DFT results

## ordered Hf0.5Ti0.5O2 (P2/c, no. 13)
SevenNet-l3i5+D3(BJ) (machine-learned potential) results
cell volume V: 153.1 Å³
number of atoms in the cell: 12

## ZrTiN2 (C2/m, no. 12)
r²SCAN results
volume of the conventional unit cell: 174.5 Å³
number of formula units Z: 4
volume per atom: 10.90 Å³

## CsNaPdBi2 (Cmcm, no. 63)
r2SCAN+rVV10 results
volume of the unit cell (Z = 4): 660.0 Å³

## CdInAlO4 (R3m, no. 160)
PBEsol results
unit-cell volume (hexagonal axes): 257.8 Å³
number of atoms in the cell: 21